Calculated properties

Al2NOTi4 [P-3m1, trigonal] by isotropic Eliashberg theory in r2SCAN → Tc (isotropic Migdal–Eliashberg) 1.3 K